First-principles data

Tl3CdBi (P21/m); SevenNet-0 (machine-learned potential) (remark: doubtful: it relaxed to a cell whose proportions differ from the given one's by over 8%); cell volume: 306.8 Å³; number of formula units Z: 2; volume per atom: 30.68 Å³
hexagonal HfFe6Ge6 (P6/mmm); PET-OMat-S (machine-learned potential); cell volume: 178.4 Å³; number of formula units Z: 1
trigonal Bi4GeTe6S (P-3m1); r²SCAN+rVV10; cell volume: 386.4 Å³; number of atoms in the cell: 12
orthorhombic V2NbMoSi4 (Pmm2); HISS; cell volume (Z = 1): 110.6 Å³
triclinic Pb4Cd2O4BrCl3 (P1); r²SCAN+rVV10; cell volume: 305.0 Å³; number of formula units Z: 1
tetragonal Na2CdSnSe4 (I-42m); HSE06; cell volume: 411.4 Å³; number of atoms in the cell: 16
orthorhombic ScPdB (Pmmm); r2SCAN; cell volume: 160.8 Å³; number of atoms in the cell: 12
MoTe3SeBr (P-1); r²SCAN+rVV10; cell volume: 351.5 Å³; number of formula units Z: 2
TaNbGe (Fmmm); LDA; cell volume: 389.0 Å³; number of atoms in the cell: 24
BaIn2Sn2 (I4/mmm); r2SCAN; cell volume: 314.4 Å³; number of atoms in the cell: 10
cubic TiAl (Fd-3m); r2SCAN; cell volume: 261.6 Å³; number of formula units Z: 8; volume per atom: 16.35 Å³
tetragonal Re5Al4Si6 (I4); r2SCAN; cell volume (30 atoms): 400.2 Å³
trigonal ordered Mg0.75Zn0.25O (P3m1); PET-MAD-S 1.6 (machine-learned potential); cell volume: 94.77 Å³; number of atoms in the cell: 8
Li3Ni3NbO8 (C2/m); r2SCAN; cell volume (30 atoms): 285.9 Å³; volume per atom: 9.530 Å³
HP-clinoenstatite MgSiO3; SevenNet-0 (machine-learned potential); cell volume (Z = 8): 420.1 Å³; volume per atom: 10.50 Å³
monoclinic Rb2BaCd2Se2S2 (Cm); r2SCAN; cell volume (Z = 2): 588.6 Å³; volume per atom: 32.70 Å³
trigonal NiCuSn (P3m1); LDA; cell volume (3 atoms): 44.50 Å³
Mn5PtC2 (Immm); r2SCAN; cell volume: 184.2 Å³; number of atoms in the cell: 16
trigonal LaTiTaO6 (P-31c); PBEsol; cell volume: 239.9 Å³; number of atoms in the cell: 18
rhombohedral ScInGa2O6 (R3); MACE-MPA-0 (machine-learned potential); cell volume (hexagonal axes): 338.0 Å³; number of formula units Z: 3; volume per atom: 11.27 Å³
Ti5Ni3 (Im-3m); HSE12s; cell volume (Z = 2): 222.7 Å³; volume per atom: 13.92 Å³
orthorhombic Y4Te5Se3 (Fmm2); r2SCAN; cell volume: 1291 Å³; number of formula units Z: 4
Te-I; PBEsol; cell volume: 96.07 Å³; number of atoms in the cell: 3
hcp Pd (P63/mmc); GFN1-xTB (tight binding); cell volume (2 atoms): 31.75 Å³; volume per atom: 15.87 Å³
orthorhombic Na5YO4 (Pbca); r2SCAN; cell volume (Z = 8): 1259 Å³
Rb2PbAs2O7 (C2/c); r2SCAN; cell volume: 849.6 Å³; number of atoms in the cell: 48
orthorhombic NaPd2CuZn2 (Cmmm); r2SCAN; cell volume: 196.2 Å³; number of atoms in the cell: 12
monoclinic ScGa3O3 (P21/m); r2SCAN; cell volume (Z = 2): 189.8 Å³
tetragonal Ra4Nb6O13 (P4); r2SCAN; cell volume: 376.3 Å³; number of atoms in the cell: 23
tetragonal Sr2SnZrO6 (P4/mmm); PBE; cell volume: 142.3 Å³; number of atoms in the cell: 10
CrTaMo2O10 (P21/m); r²SCAN+U; cell volume: 349.2 Å³; number of formula units Z: 2
hexagonal AlB5As6 (P-62m); PBE+D3(BJ); cell volume (Z = 1): 223.8 Å³